PET-OMat-S (machine-learned potential) predicts that TiSi3C4 (space group Amm2) (remark: without LO-TO splitting) has a highest zone-center phonon frequency of 791 cm-1.
r²SCAN+U predicts that TiMnSm2O6 (space group P21/c) (remark: 4f moments left out) has a largest atomic moment of 4.17 μB, a magnetisation of 0.00 T and a lead of parallel spins over the best other order of -3 meV per magnetic atom.
r²SCAN gives Pd9NbSb2 (space group P4/mmm) a unscreened plasma energy of free electrons of 3.28 eV, a least unscreened plasma energy over polarisations of 2.69 eV, a plasmonic quality −ε1/ε2 at 633 nm of 0.04, a sunlight absorbed by an opaque piece of 39 %, a daylight through a 10 nm film of 17 % and a width of hyperbolic range of 0.00 eV.
r²SCAN gives the (101) surface of LaAgTiO4 (space group P4/nmm) (ending in O over La, from the bulk band edges) a surface electron affinity of 3.6 eV.
r²SCAN0 gives Sn2Pb3SeTe4 (space group R3m) a calculated band gap of 1.1 eV.
r²SCAN gives Cs2CuPdCl5 (space group P4/mmm) a net magnetic moment of 0.0 μB/atom.
r²SCAN+rVV10 with HSE06 band edges predicts that the point defect As_Te in In2TeSe4 (space group I4/m) (in the growth regime where the defect forms most readily) has a formation energy with Fermi level in mid gap of 1.05 eV.
r²SCAN gives BaPd6Ge4 (space group P-6m2) a shear modulus of 37.1 GPa, a Young's modulus of 101 GPa, a Poisson ratio of 0.37, a density of 9.30 g/cm³, a hydrostatic bulk modulus of 128 GPa and a universal anisotropy index of 0.06.
GLLB-SC predicts that orthorhombic zinc tin nitride (space group Pna21) has a calculated excess of the least direct gap over the band gap in GLLB-SC of 0.00 eV.
r²SCAN+rVV10 shifted to the HSE06 gap predicts that Ca4Se3Cl2 (space group C2/m) has a refractive index at long wavelengths of 2.01, an electronic permittivity of 4.03, a refractive index at 589 nm of 2.08, a birefringence at long wavelengths of 0.077, a birefringence at 589 nm of 0.095 and a Abbe number of 20.
r²SCAN predicts that SnFeMo (space group F-43m) has a net magnetic moment of 0.0 μB/atom.
r²SCAN gives SrMg6In4 (space group P-6m2) a resistivity times mean free path along worst axis of 25.3 ×10⁻¹⁶ Ω m².
r²SCAN+U gives Sr2NiAsO6 (space group Fm-3m) a plasma frequency of 1.37 eV, a rms Fermi velocity of 1.02 ×10⁵ m/s, a resistivity times mean free path of 31.4 ×10⁻¹⁶ Ω m² and a spin polarisation of current of -100 %.
r²SCAN gives chalcopyrite NaPN2 a bulk modulus of 143 GPa.
r²SCAN+rVV10 with HSE06 band edges gives the point defect F_S in SnZrS3 (space group Pnma) (4c position, (x, y, z) = (0.17, 0.25, 0.49), growth chemical potentials minimizing the defect's E_form) a formation energy with Fermi level at valence band top (charge +1) of -0.26 eV and a formation energy with Fermi level at valence band top (charge 0) of 1.24 eV.
r²SCAN predicts that Cu2PdTi2 (space group P4/nmm) has a shear modulus of 68 GPa and a Young's modulus of 177 GPa.
r²SCAN gives BiSnIn6 (space group P4/mmm) (remark: elastically unstable) an elastic constant (C11) of 67.7 GPa, an elastic constant (C12) of 24.8 GPa, an elastic constant (C13) of 35.7 GPa, an elastic constant (C33) of 42.2 GPa, an elastic constant (C44) of -1.5 GPa and an elastic constant (C66) of 1.8 GPa.
r²SCAN+rVV10 predicts that C6H16I2N2Pd (space group C2/c) has an energy above hull of 138 meV/atom, a cohesive energy of 3.90 eV/atom, a density of 2.75 g/cm³ and a formation energy with spin-orbit coupling of -0.177 eV/atom.
r²SCAN predicts that Ga6Au3Ba2 (space group P-62m) has a permittivity at 633 nm (ε1) of -5.8 and a permittivity at 633 nm (ε2) of 17.
HSE06 predicts that LaAu4Ga3 (space group P4/mmm) has a calculated band gap of 0.0 eV.
HISS predicts that the point defect Ti_Ca in Cu4MgCa2Si3 (space group C222) (1/6 substitution) has a density of states within about 0.4 eV of the Fermi level of 0.317 states/eV per atom.
r²SCAN predicts that Hf3O4 (space group P21/m) has a volume of 13 Å³/atom.
the study of a defect (r²SCAN, against HSE06's band edges) gives the point defect F_i in kyanite (Al2SiO5) a defect's formation energy in mid-gap, under the growth that favours it of 3.59 eV and a mid-gap cost of interstitial F from its element of 0.44 eV.
r²SCAN predicts that NpS2 (space group Fm-3m) has a volume of 23 Å³/atom.